Simulation summary

When Cs2RbAsF6 (space group Fm-3m, cubic) is calculated with PET-MAD-S 1.6+D3(BJ) (machine-learned potential), the unit cell volume (40 atoms) is 825.8 Å³.

We ran MACE-MPA-0 (machine-learned potential) on Ta4V4AlSn3 (space group P2/m, monoclinic) and found that its unit cell volume is 211.4 Å³, its number of atoms in the cell is 12 and its volume per atom is 17.62 Å³.